Calculated properties

DFT-r2SCAN predicts that SrCr<sub>2</sub>F<sub>6</sub> (P-31m) (remark: doubtful: the result may have an error that comes from the set-up or the analysis) has a frequency of the lowest Γ-point optical mode (negative values denote imaginary frequencies) of -1843 1/cm. DFT-PBEsol gives HfTi<sub>3</sub>Sn<sub>2</sub>C<sub>6</sub> (P3m1) a frequency of the lowest Γ-point optical mode (negative values denote imaginary frequencies) of 47.10 1/cm. DFT-PBEsol gives ScInZnSe<sub>3</sub> (Cmcm) (+1% biaxial strain in the (010) plane) a frequency of the lowest Γ-point optical mode (negative values denote imaginary frequencies) of 21.51 1/cm. HSE06+D3(BJ) gives LiS<sub>8</sub> (P-1) (at 1.5 GPa) a frequency of the lowest Γ-point optical mode (negative values denote imaginary frequencies) of 36.10 1/cm. DFT-PBEsol gives AlBN<sub>2</sub> (R3m) (at 20 GPa) a frequency of the lowest Γ-point optical mode (negative values denote imaginary frequencies) of 135.7 1/cm, an average κ<sub>L</sub> at 300 K of 108.7 W/mK, a lattice thermal conductivity perpendicular to the c axis at 300 K of 128.4 W/mK and a Tr(κ<sub>L</sub>)/3 at 300 K with zero isotopic mass variance of 112.0 W/mK. DFT (LDA) predicts that SrMgIn<sub>2</sub> (Fm-3m) has a frequency of the lowest Γ-point optical mode (negative values denote imaginary frequencies) of 77.23 1/cm. DFT-HSE06 predicts that BaAuIn<sub>3</sub> (I4mm) has a frequency of the lowest Γ-point optical mode (negative values denote imaginary frequencies) of 47.57 1/cm. PET-OMAD-S (machine-learned potential) predicts that InGa<sub>2</sub>BAs<sub>3</sub>P (Cm) has a frequency of the lowest Γ-point optical mode (negative values denote imaginary frequencies) of 44.12 1/cm.